{"formula": "wolframite-type NiMoO4", "case": "neutral vacancy on the nickel sublattice (V_Ni), Ni-rich", "xc": "r²SCAN+U", "change in net magnetisation [μ_B]": 0.0}